{"compound": "K2PtSe2", "space_group": "Immm", "method": "r2SCAN+rVV10", "highest principal lattice thermal conductivity (LTC) at 300 K from an r2SCAN phonon BTE calculation [W/m·K]": 6.17}